Calculations on CaMgSi2O6 (C2/c, no. 15) with r2SCAN meta-GGA yield an average electron effective mass of 0.49 m_e.

Calculations on K2CdGeSe4 (I-4, no. 82) with rMS-RPBEl yield an average electron effective mass of 0.38 m_e.

Calculations on C9H15NO8 (P21, no. 4) with r2SCAN+rVV10 yield an average electron effective mass of 3.30 m_e.

Calculations on CuSe3Br (Pmna, no. 53) with r2SCAN meta-GGA yield an average electron effective mass of 0.83 m_e.

With r2SCAN+rVV10, we obtain for SrCaTe2 (P4/mmm, no. 123) an average electron effective mass of 0.36 m_e.

With r2SCAN meta-GGA, we obtain for MgZnZrO4 (Imma, no. 74) an average electron effective mass of 0.52 m_e.

Calculations on Bi5CoFe4O15 (P1, no. 1) with r2SCAN+U yield an average electron effective mass of 25.00 m_e.

Calculations on K2LiLuSb2 (Ibam, no. 72) with r2SCAN+rVV10 yield an average electron effective mass of 1.20 m_e.

Calculations on InAl3P2Sb2 (C2) with DFT-LDA yield an average electron effective mass of 0.34 m_e.

Calculations on Ge4H8N2S2 (C2/c, no. 15) with HLE16 yield an average electron effective mass of 0.71 m_e.

With DFT (PBEsol), we obtain for Cs2Li2SeTe (P4mm) (remark: doubtful) an average electron effective mass of 0.58 m_e.

With r2SCAN+U, we obtain for FeTe2O5 (Pna21, no. 33) an average electron effective mass of 1.30 m_e.

With DFT-LDA, we obtain for Ba2LaBiO6 (R-3, no. 148) an average electron effective mass of 0.53 m_e.

Calculations on Li2SeBr6 (P-31m, no. 162) with r2SCAN+rVV10 yield an average electron effective mass of 1.00 m_e.

Calculations on MgAg2SnSe3Te (Cm) with mTASK yield an average electron effective mass of 0.20 m_e.

Calculations on C12H17NS2 (P21, no. 4) with r2SCAN+rVV10 yield an average electron effective mass of 4.00 m_e.

With r2SCAN meta-GGA, we obtain for DyHfF7 (P21) an average electron effective mass of 2.40 m_e.

Calculations on C3H10N2TeZn (Pbcm) with r2SCAN+rVV10 yield an average electron effective mass of 0.61 m_e.

With r2SCAN meta-GGA, we obtain for Sr2BiTaO6 (C2/m) an average electron effective mass of 0.55 m_e.

Calculations on Li3VO4 (Pnma, no. 62) with r2SCAN meta-GGA yield an average electron effective mass of 19.00 m_e.

With r2SCAN+rVV10, we obtain for CrVSe4 (P-6m2) an average electron effective mass of 1.60 m_e.

With r2SCAN meta-GGA, we obtain for Cd5HgSTe5 (P3m1, no. 156) an average electron effective mass of 0.07 m_e.

With optB88-vdW+U, we obtain for Au2Al2SeS3 (C2, no. 5) an average electron effective mass of 0.31 m_e.

Calculations on NbGaF6 (R-3, no. 148) with r2SCAN meta-GGA (remark: doubtful) yield an average electron effective mass of 6.12 m_e.